DFT results

formula  space group  method  width of the fully spin-polarized energy window below the VBM [eV]  energy of the other spin channel's band edge above the conduction band minimum [eV]
Li3Pu2TiS6  C2/m  r2SCAN meta-GGA  1.87  0.55
LiMn(HPO4)2  P21212  r2SCAN+U  0.72  2.22
sodium chromium selenide (NaCr5Se8)  C2/m  r2SCAN meta-GGA  0.33  0.57
C14H12CuN6O2S2  P-1  r2SCAN+rVV10  0.20  0.58
Rb2KCmF6  P21/c  r2SCAN meta-GGA  2.74  0.15
Ca3Co2Si4O14  C2/c  r2SCAN+U  0.32  0.14
protactinium plutonium vanadium oxide (PaPuV2O8)  P1  r2SCAN+U  2.02  0.86
Ca6EuO(PO4)4  R-3m  r2SCAN meta-GGA  3.22  0.14
rubidium yttrium neptunium sulfide (Rb4Y3NpS8)  R-3m  r2SCAN+rVV10  1.77  0.14
sodium americium niobium oxide (NaAmNb4O12)  I4/mmm  r2SCAN meta-GGA  1.11  0.37
LaPuO2Br2  P4mm  r2SCAN+rVV10  2.76  1.15
lanthanum scandium chromium selenide (La2ScCrSe6)  P21/c  r2SCAN meta-GGA  0.03  0.77
potassium gallium plutonium bromide (K2GaPuBr6)  P21/c  r2SCAN+U  0.35  1.67
sodium cerium iodide (Na3CeI6)  C2  r2SCAN+U  0.59  0.88
HgMnCl4  R-3m  r2SCAN+U+rVV10  0.42  0.04
calcium chromium fluoride (CaCrF6)  R-3  r2SCAN+U  1.61  1.54
cesium titanium bromide (Cs3TiBr6)  C2/c  r2SCAN+U+rVV10  1.02  0.65
Ca3V2Si3O12  P-1  r2SCAN+U  2.19  1.28
CsK2UF8  I4/mmm  r2SCAN+U  2.09  0.72
potassium cobalt iridium chloride (KCoIrCl6)  C2  r2SCAN+U+rVV10  0.02  0.27
potassium rhenium fluoride (KReF6)  R-3m  r2SCAN meta-GGA  3.50  0.82
Mn3Ge5Br16  Cm  r2SCAN+U+rVV10  0.00  0.00
zirconium vanadium fluoride (Zr3VF15)  R-3c  r2SCAN+U  2.94  1.11
EuGe2I6  C2/m  r2SCAN+rVV10  2.09  0.01